compound & case & functional & dc resistivity ρ at T = 600 K (DMFT) [μΩ-cm] \\
\hline
Heusler Co2SnZr & double counting: fixed, bands: r2scan, kelvin: 600 & r2SCAN+DMFT at 600 K with a fixed double counting, paramagnetic, with an assumed rate for phonons & 179 \\